DFT results

Rb7Au5O2 (Immm)
functional: DFT (r2SCAN)
hole effective mass along [100]: 1.5 m0
hole eff. mass (b direction): 5.4 m0

HfSn(BO3)2 (R-3, #148)
functional: DFT (r2SCAN)
mh (∥ ab): 1.7 m0
hole effective mass along the c axis: 1.6 m0

Na2ScPuO6 (R-3, #148)
functional: DFT (r2SCAN)
mh (∥ ab): 3.2 m0
hole effective mass along the c axis: 3.3 m0

In4IBr3 (Cmmm, #65)
functional: r²SCAN+rVV10
hole effective mass along the c axis: 0.23 m0
hole effective mass along [100]: 0.24 m0
hole eff. mass (b direction): 0.34 m0

La3SbO7 (P-1)
functional: DFT (r2SCAN)
hole mass 2° off the (010) normal: 2.7 m0
hole effective mass at 9° from the c axis: 6.4 m0
hole effective mass mh* at 9° from [100]: 8.3 m0

AsSCl (P21/c)
functional: r²SCAN+rVV10
hole effective mass mh* at 21° to the [101] axis: 0.90 m0
hole effective mass mh* at 4° to the [10−1] axis: 2.3 m0
hole eff. mass (b direction): 4.4 m0

AgCrZrSe4 (Imma, #74)
functional: DFT (r2SCAN)
hole eff. mass (b direction): 0.45 m0
hole effective mass along the c axis: 0.67 m0
hole effective mass along [100]: 0.88 m0

C3H6IN3S2 (C2/c)
functional: r²SCAN+rVV10
mh* along [101]: 2.5 m0
hole eff. mass (b direction): 22 m0
hole effective mass mh* at 16° to the [10−1] axis: 42 m0

Cs3TlAu6S5 (P31m, #157)
functional: r²SCAN+rVV10
mh (∥ ab): 14 m0
hole effective mass along the c axis: 8.4 m0

NaAgIrF6 (P-31c)
functional: DFT (r2SCAN)
mh (∥ ab): 2.6 m0
hole effective mass along the c axis: 2.7 m0

CsLiNd2S4 (Cmcm, #63)
functional: r²SCAN+rVV10
hole effective mass along the c axis: 0.88 m0
hole effective mass along [100]: 2.2 m0
hole eff. mass (b direction): 4.8 m0

ScIn3S6 (P21/m, #11)
functional: DFT (r2SCAN)
hole eff. mass (b direction): 0.94 m0
hole effective mass at 9° from the normal to the ab plane: 1.5 m0
hole effective mass mh* at 9° from [100]: 6.0 m0

Ba2AtBr3 (P-4m2, #115)
functional: r²SCAN+rVV10
mh (∥ ab): 0.68 m0
hole effective mass along the c axis: 13 m0

MgCdS2 (Pna21, #33)
functional: DFT (r2SCAN)
hole effective mass along the c axis: 1.6 m0
hole effective mass along [100]: 1.9 m0
hole eff. mass (b direction): 2.0 m0

In2Ta3Cl9 (C2/m, #12)
functional: r²SCAN+rVV10
hole effective mass mh* at 2° to the [101] axis: 1.3 m0
hole eff. mass (b direction): 1.4 m0
hole effective mass mh* at 12° to the [10−1] axis: 3.6 m0

FrCuPaSe3 (Cmcm, #63)
functional: r²SCAN+rVV10
hole effective mass along [100]: 27 m0

CsSrIrH6 (P312, #149)
functional: DFT (r2SCAN)
mh (∥ ab): 32 m0
hole effective mass along the c axis: 49 m0

SrO (P63/mmc, #194)
functional: DFT (r2SCAN)
mh (∥ ab): 3.1 m0
hole effective mass along the c axis: 0.42 m0

Mn4SnO8 (C2/m, #12)
functional: r²SCAN+U
hole eff. mass (b direction): 2.8 m0
hole effective mass at 10° from the normal to the ab plane: 3.4 m0
hole effective mass mh* at 10° from [100]: 7.9 m0

olivine-type Na2BeF4
functional: DFT (r2SCAN)
hole eff. mass (b direction): 8.8 m0
hole effective mass along [100]: 17 m0

C18H16FNO2 (P21, #4)
functional: r²SCAN+rVV10
hole eff. mass (b direction): 9.0 m0
hole effective mass along [100]: 21 m0

Hf2ZrAu4Sn4 (I-42m, #121)
functional: DFT (r2SCAN)
mh (∥ ab): 0.30 m0

RbVO2(SeO4)·3H2O (P21)
functional: DFT (r2SCAN)
hole eff. mass (b direction): 26 m0
mh* along [101]: 43 m0

Pb5MnSb2O11 (Cmcm)
functional: r²SCAN+U
hole effective mass along [100]: 5.2 m0
hole effective mass along the c axis: 9.7 m0